Q: What does r2SCAN+U+rVV10 give for tetragonal In2CrCl4 [I4/mmm, #139]?
A: The unit cell volume is 378.7 Å³, the number of formula units Z is 2 and the volume per atom is 27.05 Å³.

Task: estimate the DFT-r2SCAN result for Rh2O3(II)-type gallium oxide.
Answer: unit cell volume 187.6 Å³ and number of atoms in the cell 20

Task: estimate the DFT-r2SCAN result for Sc2MoRh9 [P4/mmm].
Answer: unit cell volume 174.5 Å³ and number of atoms in the cell 12

Q: What does DFT-PBE give for tetragonal Fe2CoNi [P4/mmm, #123]?
A: The unit cell volume (Z = 1) is 46.14 Å³.

Task: estimate the DFT-PBE result for orthorhombic Li2TiTeO6 [Pnn2, #34].
Answer: unit cell volume (20 atoms) 217.0 Å³

Q: What does DFT-r2SCAN give for Cd15RhO8Te8 [C2]?
A: The unit cell volume (64 atoms) is 1506 Å³ and the volume per atom is 23.53 Å³.

Task: estimate the DFT-PBEsol result for Ag2Se [Pnma].
Answer: unit cell volume (Z = 4) 233.0 Å³

Q: What does DFT-HSE06 give for triclinic Mn16PtCr7O32 [P-1, #2]?
A: The unit cell volume is 614.9 Å³ and the number of atoms in the cell is 56.

Q: What does r2SCAN+D3(BJ) give for orthorhombic TiWRhGa [Imm2, #44]?
A: The unit cell volume is 116.4 Å³ and the number of formula units Z is 2.

Task: estimate the r2SCAN+rVV10 result for tetragonal Ta2In [I4/mmm, #139].
Answer: unit cell volume (Z = 2) 113.5 Å³

Task: estimate the DFT-r2SCAN result for laurionite-type SrHOI.
Answer: unit cell volume 357.5 Å³ and number of atoms in the cell 16

Q: What does DFT-HSE06 give for tetragonal copper(I) tetraiodomercurate(II)?
A: The unit cell volume is 481.0 Å³ and the number of formula units Z is 2.